{"compound": "intermetallic Ti2Nb2In", "space_group": "I4/mmm, #139", "method": "r2SCAN with the coupling to phonons", "linear specific heat coefficient at the r2SCAN level [mJ/(mol K²)]": 16.77}
{"compound": "indium monotelluride-II", "method": "r2SCAN with the coupling to phonons", "linear specific heat coefficient at the r2SCAN level [mJ/(mol K²)]": 3.69}
{"compound": "MgZr4N5", "space_group": "I4/m", "method": "r2SCAN with the coupling to phonons", "linear specific heat coefficient at the r2SCAN level [mJ/(mol K²)]": 6.98}
{"compound": "NdThSb2 (neodymium thorium antimonide)", "space_group": "I41/amd, #141", "method": "r2SCAN with the coupling to phonons", "linear specific heat coefficient at the r2SCAN level [mJ/(mol K²)]": 5.24}
{"compound": "Hf3ZrC4 (hafnium zirconium carbide)", "space_group": "Pm-3m, #221", "method": "r2SCAN with the coupling to phonons", "linear specific heat coefficient at the r2SCAN level [mJ/(mol K²)]": 2.69}
{"compound": "ScZrN2 (scandium zirconium nitride)", "space_group": "P-3m1, #164", "method": "r2SCAN with the coupling to phonons", "linear specific heat coefficient at the r2SCAN level [mJ/(mol K²)]": 3.38}
{"compound": "Sc8Se3S4", "space_group": "C2/m", "method": "r2SCAN with the coupling to phonons", "linear specific heat coefficient at the r2SCAN level [mJ/(mol K²)]": 22.80}
{"compound": "PdAu3Sb4 (palladium gold antimonide)", "space_group": "P-3m1, #164", "method": "r2SCAN with the coupling to phonons", "linear specific heat coefficient at the r2SCAN level [mJ/(mol K²)]": 10.51}
{"compound": "ScPt3B (scandium platinum boride)", "space_group": "Cmm2, #35", "method": "r2SCAN with the coupling to phonons", "linear specific heat coefficient at the r2SCAN level [mJ/(mol K²)]": 4.84}